Calculated properties

Task: estimate the DFT (r2SCAN) result for Br2 Cs1 I4 Rb1 [R-3m].
Answer: volume 44.6 Å³ per atom